Computed values

MACE-MPA-0 (machine-learned potential) run on InNi₅ (P6̄2m) finished: G_VRH = 60.22 GPa, Young's modulus E in the Hill approximation = 159.7 GPa, C11 = 219.9 GPa, C12 = 113.5 GPa, C13 = 108.4 GPa, C33 = 283.8 GPa